With r2SCAN meta-GGA, we obtain for the (10-10) C14 NbMn2 surface (remark: on (10−10), next to Mn and Nb) a dissociative chemisorption energy of H2O with fragments on neighbouring sites at the r²SCAN level of -2.32 eV.